Simulation summary

compound	symmetry	method	result
Tl2RbCsBrCl5	#44	MACE-MPA-0 (machine-learned potential)	conventional cell volume (20 atoms) 754.8 Å³
Cd3S2Te	#119	Stillinger-Weber (force field)	unit cell volume 331.3 Å³; number of formula units Z 2; volume per atom 27.61 Å³
RbCsH2S2	#6	DFT (PBEsol)	cell volume 166.0 Å³; number of atoms in the cell 6
wurtzite LaN	P63mc	r2SCAN meta-GGA	unit cell volume (4 atoms) 87.68 Å³
radium tin arsenide (Ra4SnAs4)	#137	r2SCAN+rVV10	cell volume V (Z = 2) 676.6 Å³
zinc-blende MgTe	-	SG4	conventional cell volume 265.9 Å³; number of formula units Z 4
InTe-I	-	HSE06 hybrid DFT	unit cell volume (16 atoms) 528.4 Å³; volume per atom 33.02 Å³
zinc cadmium indium sulfide (Zn3Cd2In2S8)	#22	r2SCAN meta-GGA	unit cell volume 1390 Å³; number of atoms in the cell 60; volume per atom 23.16 Å³
AuAg2Pt3Mg6Ba3	#42	MACE-MPA-0 (machine-learned potential)	volume of the unit cell (Z = 4) 1495 Å³
bismuth tin telluride (Bi2SnTe4)	#166	r2SCAN meta-GGA	conventional cell volume (hexagonal axes, Z = 3) 736.0 Å³; volume per atom 35.05 Å³
La5Cu4Zn	P4/mmm	PET-OMat-S (machine-learned potential)	unit-cell volume 249.0 Å³; number of atoms in the cell 10
scheelite-type VYO4	-	r2SCAN meta-GGA	cell volume 283.9 Å³; number of atoms in the cell 24
titanium niobium phosphide (Ti2NbP)	#63	HSE06 hybrid DFT	unit cell volume (16 atoms) 245.5 Å³
potassium sodium zinc telluride (KNaZnTe2)	#119	PET-OMat-S (machine-learned potential)	unit-cell volume 325.7 Å³; number of atoms in the cell 10; volume per atom 32.57 Å³
CeNi2Al3 intermetallic	#191	r2SCAN+rVV10	cell volume V 95.58 Å³; number of atoms in the cell 6; volume per atom 15.93 Å³
vacancy-ordered double perovskite PtCs2Br6	#225	DFT (PBEsol)	unit cell volume 1197 Å³; number of formula units Z 4
GdHg7 intermetallic	#225	r2SCAN meta-GGA	cell volume V (32 atoms) 808.3 Å³
calcium iron platinum silicide (CaFePtSi2)	#119	SevenNet-l3i5 (machine-learned potential)	unit cell volume 164.0 Å³; number of formula units Z 2; volume per atom 16.40 Å³
β-MoSi2	P6222	DFT-LDA	volume of the unit cell 117.3 Å³; number of formula units Z 3
hafnium zirconium oxide (HfZr3O8)	#1	DFT (PBEsol)	unit-cell volume 133.8 Å³; number of atoms in the cell 12
TiNbCN	#8	DFT (PBEsol)	unit cell volume 81.74 Å³; number of atoms in the cell 8
thallium thulium tin bromide (TlTmSnBr6)	#149	r2SCAN+rVV10	cell volume 324.1 Å³; number of atoms in the cell 9; volume per atom 36.01 Å³
cadmium iron sulfide (CdFeS2)	#122	r2SCAN+rVV10	cell volume 350.6 Å³; number of formula units Z 4; volume per atom 21.91 Å³
BaCs2AsI	#194	DFT (PBE)	unit cell volume 622.6 Å³; number of atoms in the cell 10
calcium bismuth oxide (Ca3Bi2O7)	#36	r2SCAN+rVV10	volume of the conventional unit cell (48 atoms) 700.8 Å³
B2 AlRu	-	DFT (PBEsol)	unit cell volume (Z = 1) 26.36 Å³; volume per atom 13.18 Å³
CsHF2	#166	SevenNet-l3i5 (machine-learned potential)	cell volume V (hexagonal axes) 279.6 Å³; number of atoms in the cell 12; volume per atom 23.30 Å³
Sc4Cu2AuZn intermetallic	#166	r2SCAN meta-GGA	volume of the unit cell (hexagonal axes) 432.0 Å³; number of formula units Z 3; volume per atom 18.00 Å³
calcium indium fluoride (CaIn2F8)	#12	r2SCAN+rVV10	cell volume V 313.9 Å³; number of atoms in the cell 22
In2Li2SiSe6	#9	HSE06 hybrid DFT	unit cell volume (Z = 4) 1144 Å³
strontium iridium oxide (Sr3Ir2O9)	#148	r2SCAN meta-GGA	unit cell volume (hexagonal axes, Z = 6) 1099 Å³
MnCr2Te4	P-1	PET-OMat-S (machine-learned potential)	unit cell volume 174.7 Å³; number of formula units Z 1; volume per atom 24.96 Å³